Calculated properties

At the HISS+SOC level, ordered TiSi<sub>0.5</sub>Ge<sub>1.5</sub> in Amm2, #38 (in the Mo<sub>2</sub>SiGe<sub>3</sub> lattice) shows a density of states within about 0.2 eV of the Fermi energy of 0.541 states/eV per atom.
At the DFT-PBEsol level, Y<sub>2</sub>Pt<sub>6</sub>Al in C2/m, #12 ((001) in-plane biaxial strain of -1.5%) shows a density of states within about 0.2 eV of the Fermi energy of 0.458 states/eV per atom, an elastic strain energy of 8.179 meV per atom and a mean in-plane stress (negative in compression) of -5.090 GPa.
According to HISS, Nb<sub>2</sub>W<sub>3</sub>Mo<sub>4</sub> in P-3m1, #164 ((0001) in-plane biaxial strain of +1%, no out-of-plane cell relaxation) has a density of states within about 0.2 eV of the Fermi energy of 0.274 states/eV per atom, an elastic strain energy of 6.554 meV per atom and a mean in-plane stress (negative in compression) of 6.390 GPa.
At the vdW-DF3-opt2 level, ZrSnS<sub>2</sub>Se<sub>2</sub> in C2/m, #12 shows a density of states within about 0.2 eV of the Fermi energy of 0.208 states/eV per atom.
At the HSE03 level, AuIn2 in C2/c shows a density of states within about 0.2 eV of the Fermi energy of 0.323 states/eV per atom.
According to DFT-PBEsol, La<sub>3</sub>Ga<sub>2</sub> in I4/mmm, #139 ((001) in-plane biaxial strain of -1.5%) has a density of states within about 0.2 eV of the Fermi energy of 1.031 states/eV per atom, an elastic strain energy of 1.087 meV per atom and a mean in-plane stress (negative in compression) of -0.528 GPa.
According to DFT-r2SCAN, Ti<sub>3</sub>Cu<sub>4</sub>Si<sub>2</sub>(10-10) in P-62m, #189 (film 15.7 angstroms in thickness) has a density of states within about 0.2 eV of the Fermi energy of 0.536 states/eV per atom.
According to r²SCAN+rVV10, CaHfP in P4/nmm, #129 has a density of states within about 0.2 eV of the Fermi energy of 0.289 states/eV per atom.
At the DFT-r2SCAN level, CaCo<sub>2</sub>Ga<sub>2</sub> in I4/mmm, #139 shows a density of states within about 0.2 eV of the Fermi energy of 0.404 states/eV per atom, a G<sub>VRH</sub> of 41.17 GPa, a Young's modulus (Voigt–Reuss–Hill average) of 107.0 GPa, a stiffness matrix element C11 of 152.7 GPa, a stiffness matrix element C12 of 53.20 GPa and a stiffness matrix element C13 of 68.76 GPa.
At the rVV10 level, SnHg2STe2 in P3m1 shows a density of states within about 0.2 eV of the Fermi energy of 0.070 states/eV per atom.
According to DFT-r2SCAN, AuFeO<sub>2</sub> in R-3m, #166 has a density of states within about 0.2 eV of the Fermi energy of 0.222 states/eV per atom, an avg. Fermi velocity v<sub>F</sub> of 1.704 10⁵ m/s, a spin polarization ratio near the Fermi energy of -50.59 % and a maximum site-projected spin moment of 4.038 μ_B.
At the mTASK level, ZrWPtS<sub>6</sub> in P3m1, #156 shows a density of states within about 0.2 eV of the Fermi energy of 0.167 states/eV per atom.
According to r²SCAN+SOC, LaPd<sub>2</sub>Ga(11-20) in R-3m, #166 (film 13.1 angstroms in thickness) has a density of states within about 0.2 eV of the Fermi energy of 0.572 states/eV per atom.
At the DFT-HSE06 level, a (100) film of AuCu<sub>2</sub>Zn (~8 Å thick, outermost Au replaced by Pd) (remark: doubtful) shows a density of states within about 0.2 eV of the Fermi energy of 0.328 states/eV per atom.
At the DFT-r2SCAN level, a (11-20) film of In<sub>2</sub>CoNiSb<sub>2</sub> (~9 Å thick ({110} of the parent cubic lattice), outermost Co replaced by Au) shows a density of states within about 0.2 eV of the Fermi energy of 0.355 states/eV per atom.
According to optPBE-vdW, VTa in P4/nmm, #129 (in the VW lattice) has a density of states within about 0.2 eV of the Fermi energy of 1.462 states/eV per atom and an avg. Fermi velocity v<sub>F</sub> of 4.103 10⁵ m/s.
According to DFT-PBEsol, MnRuP in P-62m, #189 (remark: not the ground state) has a density of states within about 0.2 eV of the Fermi energy of 0.834 states/eV per atom, a spin polarization ratio near the Fermi energy of 6.17 %, a G<sub>VRH</sub> of 88.26 GPa, a Young's modulus (Voigt–Reuss–Hill average) of 231.0 GPa, a stiffness matrix element C11 of 305.0 GPa and a stiffness matrix element C12 of 137.5 GPa.
At the r²SCAN+SOC level, TaRh(101) in P4/mmm, #123 (film 13.7 angstroms in thickness) shows a density of states within about 0.2 eV of the Fermi energy of 0.641 states/eV per atom.
According to MS-PBEl, Ti<sub>3</sub>ZnAl(001) in Cmcm, #63 (film 7.8 angstroms in thickness) has a density of states within about 0.2 eV of the Fermi energy of 1.200 states/eV per atom.
According to DFT-r2SCAN, Li<sub>3</sub>LaAg<sub>4</sub> in R-3m, #166 has a density of states within about 0.2 eV of the Fermi energy of 0.418 states/eV per atom.
At the DFT (LDA) level, ordered LaP<sub>0.2</sub>Sb<sub>0.8</sub> in I4/mmm, #139 shows a density of states within about 0.2 eV of the Fermi energy of 0.130 states/eV per atom.
At the DFT-HSE06 level, Ti<sub>3</sub>Au in I4/mmm, #139 (in the Ti<sub>3</sub>Cu lattice) shows a density of states within about 0.2 eV of the Fermi energy of 0.834 states/eV per atom.
At the rev-vdW-DF2 level, V<sub>2</sub>CAs<sub>2</sub> in R-3m, #166 (remark: doubtful: the average over energy may be far from the value at the Fermi level itself, and can even change the other way) shows a density of states within about 0.2 eV of the Fermi energy of 0.722 states/eV per atom.
At the SCAN+rVV10 level, WMo<sub>2</sub>Pt in P4<sub>2</sub>/mmc, #131 (in the TiMo<sub>2</sub>Pt lattice) shows a density of states within about 0.2 eV of the Fermi energy of 0.937 states/eV per atom.
According to DFT-HSE06, Ti<sub>2</sub>WB<sub>6</sub> in R-3m, #166 has a density of states within about 0.2 eV of the Fermi energy of 0.207 states/eV per atom, a G<sub>VRH</sub> of 259.4 GPa, a Young's modulus (Voigt–Reuss–Hill average) of 605.9 GPa, a stiffness matrix element C11 of 699.5 GPa, a stiffness matrix element C12 of 109.0 GPa and a stiffness matrix element C13 of 157.3 GPa.
At the DFT-HSE06 level, orthorhombic CrB shows a density of states within about 0.2 eV of the Fermi energy of 0.414 states/eV per atom and an avg. Fermi velocity v<sub>F</sub> of 4.893 10⁵ m/s.
At the r²SCAN+rVV10 level, Ti3Ir2NiSi3 in P-62m shows a density of states within about 0.2 eV of the Fermi energy of 0.857 states/eV per atom.
At the DFT-r2SCAN level, ScCuMnGe<sub>2</sub> in I-4m2, #119 shows a density of states within about 0.2 eV of the Fermi energy of 0.423 states/eV per atom, a spin polarization ratio near the Fermi energy of -35.25 %, a G<sub>VRH</sub> of 44.12 GPa, a Young's modulus (Voigt–Reuss–Hill average) of 115.5 GPa, a stiffness matrix element C11 of 155.9 GPa and a stiffness matrix element C12 of 60.14 GPa.
According to HISS, ScHfB4 in Immm has a density of states within about 0.2 eV of the Fermi energy of 0.145 states/eV per atom.
According to DFT-r2SCAN, GeSi7C2 in R3m (-1% biaxial strain in the (0001) plane) has a density of states within about 0.2 eV of the Fermi energy of 0.079 states/eV per atom, an elastic strain energy of 2.421 meV per atom and a mean in-plane stress (negative in compression) of -2.233 GPa.
According to r²SCAN+D3(BJ)-ATM, the (100) surface of Sc4AsS3 in I4/mmm (13.1 Å film) (remark: doubtful) has a density of states within about 0.2 eV of the Fermi energy of 0.552 states/eV per atom.
According to OFR2, HfZrSn in I4mm, #107 (in the HfNbSn lattice) has a density of states within about 0.2 eV of the Fermi energy of 0.556 states/eV per atom and an avg. Fermi velocity v<sub>F</sub> of 3.077 10⁵ m/s.